Simulation summary

r2SCAN+rVV10 predicts that body-centered tetragonal In(110) covered by cubic NbC(100), coincidence cell 4 has a work of separation (WoS) of 1.09 J/m2, a d_min (film–substrate) of 2.42 Å and a contact potential difference of -0.354 eV.